ordered Mg₀.₇₅Zn₀.₂₅S [P-43m, #215] / PBEsol / theoretical E_g: 2.86 eV